With r²SCAN+rVV10, we obtain for As3Ba3Sc (P2_1/c) an energy above hull of 0.0 meV/atom, a cohesive energy of 4.30 eV/atom and a density of 4.66 g/cm³.
Calculations on AgCl8Li2Re (P2/m) with r²SCAN+rVV10 yield an energy above hull of 26 meV/atom, a cohesive energy of 3.30 eV/atom, a density of 3.77 g/cm³ and a formation energy with spin-orbit coupling of -1.223 eV/atom.